| Compound | Symmetry | Functional | Result |
|---|---|---|---|
| CsMo₂O₈Sc | No. 164 | DFT-HSE06 | unit cell volume (12 atoms) 244.2 Å³ |
| LuTaSe4 | P2/c | DFT-r2SCAN | unit cell volume (Z = 2) 293.6 Å³ |
| Cd3HgZnTe5 | R3m | Stillinger-Weber (force field) | unit cell volume (hexagonal axes, 30 atoms) 980.2 Å³ |
| CuZr₃ | No. 123 | DFT (LDA) | unit cell volume 75.76 Å³; number of formula units Z 1 |
| gupeiite (triiron silicide) | - | AM05 | unit cell volume 168.7 Å³; number of formula units Z 4 |
| AlBi₂O₆Sc | No. 44 | MACE-MPA-0 (machine-learned potential) | unit cell volume (20 atoms) 263.3 Å³ |
| Y6AmO12 | R-3 | DFT-r2SCAN | unit cell volume (hexagonal axes, Z = 3) 796.3 Å³ |
| Fe₁₇Mn₁₂ | No. 217 | DFT-r2SCAN | unit cell volume (58 atoms) 718.0 Å³ |
| L12 Ni₃Pt | - | DFT-PBE | unit cell volume 48.82 Å³; number of atoms in the cell 4 |
| Pd₂Ti | No. 12 | SevenNet-0 (machine-learned potential) | unit cell volume (6 atoms) 93.06 Å³ |
| CeOF (cerium oxide fluoride) | No. 129 | DFT-PBEsol | unit cell volume (Z = 2) 77.52 Å³ |
| CsRbFCl | P4mm | SevenNet-l3i5 (machine-learned potential) | unit cell volume (4 atoms) 142.4 Å³ |